DFT results

We ran PET-OMat-S (machine-learned potential) on TaRuAs (F4̄3m) ((111) biaxial strain, ε = -1.5%) and found that its atomic volume is 17.5 Å³ per atom. We ran r2SCAN on tetragonal SrC₂ and found that its length of lattice vector a is 4.105 Å, its lattice constant c is 6.812 Å, its crystal density is 3.231 g/cm^3, its ⟨d_NN⟩ is 1.763 Å, its minimum first-shell coordination distance d_min of Sr is 2.779 Å and its longest Sr bond length in the first coordination shell is 2.969 Å. When it is measured, a = 4.11, c = 6.68 Å (tetragonal) and the density is 3.2 g/cm³ (tetragonal). When In3SbTe2 (P-3m1) is calculated with r2SCAN+rVV10, the crystal density is 6.92 g/cm^3, the energy above the convex hull of competing phases is 52 meV per atom, the energy of cohesion is 2.93 eV atom⁻¹ and the DOS at the Fermi level is 0.24 per eV per atom. When CrP₂Se₆ (R3) (under biaxial strain of +3% in the (0001) plane, other dimensions fixed) is calculated with rev-vdW-DF2, the DOS near E_F (about ±0.2 eV) is 0.469 states/eV per atom, the spin polarization near E_F is 95.55 %, the highest spin moment of any atom is 2.407 μ_B, the strain energy per atom is 9.896 meV per atom and the mean in-plane stress σ_∥ (positive = tensile) is 2.099 GPa. When substitutional Al on the Zn site in ordered Mg₀.₇₅Zn₀.₂₅O (P4/mmm) is calculated with r2SCAN with HSE06 band edges, the (+1/0) thermodynamic transition level below the conduction band edge is 0.03 eV. We ran r2SCAN+rVV10 on Ca₂Sc₂Bi₂As (I4/mmm) and found that its reflectance at a wavelength of 450 nm is 44 %, its reflectance at a wavelength of 550 nm is 38 %, its reflectance at a wavelength of 633 nm is 39 % and its reflectance at a wavelength of 650 nm is 40 %. When SrIn₂Se₄ (I422) (constrained to the CaIn₂Se₄ lattice) is calculated with PBEsol, the total (electronic + ionic) dielectric constant is 13.4. We ran r2SCAN on Pd₇ZnSb₂Te₂ (I4/mmm) and found that its bare plasma frequency ω_pl is 4.64 eV, its Fermi velocity v_F (rms) is 6.72 ×10⁵ m/s, its product of resistivity and mean free path is 16.4 ×10⁻¹⁶ Ω m², its ω_p,min is 2.57 eV, its maximum plasma energy ħω_p is 5.39 eV and its product of bulk resistivity and mean free path (ρ_0λ) along the optimal axis is 12.4 ×10⁻¹⁶ Ω m². We ran r2SCAN on Ca₂Pd₄ZnSn₃ (P4̄m2) and found that its bare plasma frequency ω_pl is 5.10 eV, its Fermi velocity v_F (rms) is 6.76 ×10⁵ m/s, its product of resistivity and mean free path is 13.2 ×10⁻¹⁶ Ω m², its ω_p,min is 4.31 eV, its maximum plasma energy ħω_p is 5.45 eV and its product of bulk resistivity and mean free path (ρ_0λ) along the optimal axis is 11.2 ×10⁻¹⁶ Ω m². We ran r2SCAN on Ba₄Pt₃Ga (Pmm2) and found that its 4p orbital population per Ga atom (occupied states) is 2.7 and its centroid of the occupied Ga 4p PDOS (E_F = 0) is -1.93 eV. When a Ga–Al defect pair (Ga_Mg–Al_Mg) in MgO is calculated with HSE06, the metastable (+2/+1) thermodynamic transition level above the valence band edge is 5.54 eV, the metastable (+2/+1) thermodynamic transition level below the conduction band edge is 1.00 eV, the metastable (+1/0) thermodynamic transition level above the valence band edge is 5.05 eV and the metastable (+1/0) thermodynamic transition level below the conduction band edge is 1.49 eV. When RaV₄O₁₀ (P1̄) is calculated with r2SCAN+U, the shear modulus is 41 GPa and the elastic modulus is 107 GPa. We ran r2SCAN on La₆Pt₄Sn (Cmcm) and found that its tin electric field gradient (V_zz) is -8.66 ×10²¹ V/m² and its tin electric field gradient (EFG) asymmetry parameter is 0.25. We ran r2SCAN on La₂Pd₆P (R3̄m) and found that its lanthanum electric field gradient (V_zz) is -1.97 ×10²¹ V/m², its lanthanum electric field gradient (EFG) asymmetry parameter is 0.00, its La quadrupolar coupling magnitude is 9.84 MHz, its position of the highest-frequency peak in the lanthanum NQR spectrum is 2.11 MHz, its phosphorus electric field gradient (V_zz) is 0.55 ×10²¹ V/m² and its phosphorus electric field gradient (EFG) asymmetry parameter is 0.00. We ran a dielectric-dependent hybrid with spin–orbit coupling on PbHfO₃/BiAl₀.₅Y₀.₅O₃, pseudomorphic on KTa₀.₇₅Nb₀.₂₅O₃(001) (remark: this method failed a lab check: barrier for electrons) and found that its electron barrier from PbHfO₃ into BiAl₀.₅Y₀.₅O₃ is 0.231 eV. When Sr2PtIn6 (P-3m1) is calculated with r2SCAN, the Fermi-level density of states g(E_F) in the presence of SOC is 0.46 per eV per atom. When Ta₅Cr₂ (R3̄m) is calculated with r2SCAN, the atomic volume is 16.2 Å³ per atom. When ThPd (Pnma) is calculated with r2SCAN, the bulk elastic modulus is 106 GPa. When YRh₂GaSn (P4/nmm) is calculated with PBEsol, the heat of formation is -0.73 eV atom⁻¹. We ran HSE06 on SrGe₅Te₆ (C2/m) (constrained to the SrSn₅Te₆ lattice) and found that its calculated lowest direct bandgap is 1.193 eV. We ran r2SCAN on Hf₄SnC₂Bi (P6̄m2) and found that its Bi quadrupolar coupling magnitude is 445 MHz and its position of the highest-frequency peak in the bismuth NQR spectrum is 74.2 MHz. We ran r2SCAN on the hexagonal CrSi₂ (0001) surface (spin-unpolarized) and found that its surface energy per unit area is 2.00 J m⁻². We ran HSE06 on Pb₃HfTiMnO₉ (P3m1) and found that its highest spin moment of any atom is 2.904 μ_B. We ran r2SCAN+rVV10 on Cs3RbW2S8 (P-3m1) and found that its rubidium electric field gradient (V_zz) is -4.18 ×10²¹ V/m², its rubidium electric field gradient (EFG) asymmetry parameter is 0.00, its Rb quadrupolar coupling magnitude is 13.5 MHz, its position of the highest-frequency peak in the rubidium NQR spectrum is 6.75 MHz, its tungsten electric field gradient (V_zz) is -4.57 ×10²¹ V/m² and its tungsten electric field gradient (EFG) asymmetry parameter is 0.00. When Cu₃AlSe₄ (I4̄2m) is calculated with r2SCAN, the interband ε_2 at 3 eV is 0.02 and the interband ε_2 at 5 eV is 9.5. We ran r2SCAN on WCo2Rh (Cmcm) and found that its Co spin moment magnitude (with SOC) is 1.32 μ_B. We ran r2SCAN on substitutional Pb on the Sb site in Sc₆SbS₄ (P2₁/m) (1/4 substitution) and found that its DOS near E_F (about ±0.4 eV) is 0.579 states/eV per atom. We ran r2SCAN on Sc₆Ge₂SbS₃ (C2/m) (remark: metallic, and in good metals electrons carry most of the heat) and found that its Pugh ratio (K/G) is 1.54, its v_l is 5.99 km/s, its shear sound velocity is 3.54 km/s, its Debye velocity is 3.92 km/s, its θ_D is 428 K and its minimum lattice thermal conductivity is 0.98 W/mK. We ran r2SCAN on V3Mo2Ru (Cmmm) and found that its mean interband ε″ (800–2500 nm) is 46. When TeSe (I4/mmm) is calculated with r2SCAN+rVV10, the bare conduction-electron plasma energy E_p is 9.01 eV, the minimum Drude plasma frequency over polarization directions is 1.63 eV, the lowest plasmon frequency is 6.15 eV, the negative of the ratio of the real to the imaginary part of the permittivity at 633 nm is 2.2, the solar-weighted absorptance of an optically thick sample is 12 % and the light transmittance τ_v of a 10 nm layer is 18 %. When I4̄2d ZnGeP₂(100) on top of Pna2₁ CdP₂(100) is calculated with r2SCAN+rVV10 with HSE06 band edges, the hole barrier from ZnGeP₂ into CdP₂ is 0.23 eV and the electron barrier from CdP₂ into ZnGeP₂ is -0.02 eV. When Ca diffusing interstitially in zinc-blende BAs (q=+2) is calculated with r2SCAN (remark: this method missed its lab check), the activation energy for 3D migration is 2.30 eV.